Crystal; Symmetry; Functional; Remark; Magnetic moment [μB/formula unit]
zirconium titanium oxide Zr₆Ti₁₂O; #166; r²SCAN; -; 0.00
Zr-Ga compound Zr₃Ga; #221; r²SCAN; -; 0.00
cesium cobalt oxide CsCoO₂; #5; r2SCAN+U; -; 0.00
iron oxide Fe₅O₈; #96; HSE06; the magnetic order is undecided; 4.00